Formula; Space group; Functional; Result
Ca2STe; P4/mmm; DFT (PBEsol); "unit-cell volume 108.1 Å³; number of formula units Z 1"
CoPd2Au2Cu; Pm; EAM (force field); unit-cell volume (6 atoms) 87.37 Å³
alpha-quartz GeO2; P3_121; DFT (PBEsol); "conventional cell volume 122.6 Å³; number of formula units Z 3; volume per atom 13.62 Å³"
SbBP2; P-4m2; DFT (PBE); "conventional cell volume (Z = 1) 73.05 Å³; volume per atom 18.26 Å³"
AlMo; I4_1/amd; DFT (PBEsol); "cell volume V (8 atoms) 117.9 Å³; volume per atom 14.74 Å³"
Ba2P7Cl; P2_1/m; r²SCAN+rVV10; "volume of the conventional unit cell 504.6 Å³; number of atoms in the cell 20; volume per atom 25.23 Å³"
MnFe2Pb3; Cmmm; DFT (r2SCAN); "cell volume 255.6 Å³; number of formula units Z 2"
MoAs; P-6m2; DFT (r2SCAN); cell volume (2 atoms) 32.28 Å³